DFT results

formula; space group; case; method; remark; result
Ca₂O₈Zr₃; C2/m; substitutional N on the O site, Wyck. 4i, x/a = 0.1, y/b = 0, z/c = 0.41; r2SCAN with HSE06 band edges; -; 300 K emission peak width (FWHM) for capture of a CBM electron by the 0 charge state 0.73 eV
BeCd₄S₅; I-4; substitutional vanadium on the Cd site; r2SCAN with HSE06 band edges; -; emission bandwidth at 300 K for hole capture by a center of charge 0 0.43 eV
Nd(SO4)(OH); P21/c; O vacancy, site 4e at 0.3 0.67 0.44; r2SCAN with HSE06 band edges; -; emission bandwidth at 300 K for hole capture by a center of charge -1 0.68 eV
CuSe₂Y; P2/m; interstitial H; r2SCAN with HSE06 band edges; further charges may be stable; 300 K emission peak width (FWHM) for capture of a CBM electron by the 0 charge state 0.30 eV
F₇SrTa; P2₁/m; substitutional Ti on the Ta site; r2SCAN with HSE06 band edges; -; 300 K emission peak width (FWHM) for capture of a CBM electron by the 0 charge state 0.96 eV
orthorhombic ZnSiN2; Pna21; C on N's site, site 4a at 0.11 0.15 0.41; HSE06; -; 300 K emission peak width (FWHM) for capture of a CBM electron by the 0 charge state 0.57 eV
ordered GeSe₀.₇₅S₀.₂₅; P-1; substitutional Zr on the Ge site, Wyck. 2i, x/a = 0.24, y/b = 0.62, z/c = 0.62; HSE06; further charges may be stable; 300 K emission peak width (FWHM) for capture of a CBM electron by the +2 charge state 0.25 eV
2H-CSi; P6₃mc; substitutional Co on the Si site; HSE06; -; emission bandwidth at 300 K for hole capture by a center of charge -2 0.39 eV
H₇LiMg₂Ru; P6₃/mmc; H vacancy, Wyckoff position 2c at (1/3, 2/3, 0.25); r2SCAN with HSE06 band edges; further charges may be stable; emission bandwidth at 300 K for hole capture by a center of charge 0 0.65 eV
Bi₆O₁₈TeTi₃; P1; Ti on the Te site; r2SCAN with HSE06 band edges; further charges may be stable; 300 K emission peak width (FWHM) for capture of a CBM electron by the +1 charge state 0.55 eV
BaO₃Zr; I4/mcm; O vacancy, crystallographic site 4a located at 0, 0, 0.25; r2SCAN with HSE06 band edges; further charges may be stable; emission bandwidth at 300 K for hole capture by a center of charge +1 0.64 eV
Ba₃O₆Y₂; I4/mmm; Ba vacancy, crystallographic site 4e, x/a = 0, y/b = 0, z/c = 0.18; r2SCAN with HSE06 band edges; further charges may be stable; 300 K emission peak width (FWHM) for capture of a CBM electron by the -1 charge state 0.58 eV